DFT results

InScYMg (F-43m) by HSE06 => lowest optical phonon frequency at Γ (imaginary shown as negative) 141.5 1/cm
hexagonal ZrNi3 (10-11) on rhombohedral thorium(IV) nitride (0001) by r2SCAN+rVV10 => shortest nearest-neighbor distance across the interface 1.93 Å, interface dipole potential step ΔV 1.26 eV
ZrGe2F8 (C2/m) by r2SCAN+rVV10 (remark: elastically unstable) => C44 1.2 GPa, C55 12.6 GPa, C66 2.5 GPa, C15 0.7 GPa, C25 5.2 GPa, C35 0.8 GPa
TlCu2Br8 (P-1) by r2SCAN+rVV10 => cell volume per atom 28.6 Å3/atom
Ti2Cu2Al (P42/mnm) by r2SCAN => Curie-Weiss temperature θ_CW 134 K
La2BaO4 (Cmcm) by HSE12s => computed direct band gap 4.249 eV
Sn2Hf2C3O (R-3m), at 15 GPa by HSE06 => computed electronic band gap 0.00 eV
CuAu2Pd5 (Pbam), neutral gold-on-copper antisite defect, 32-atom host supercell, chemical potentials taken from the elemental phases by PET-OMAD-S (machine-learned potential) => formation energy 0.11 eV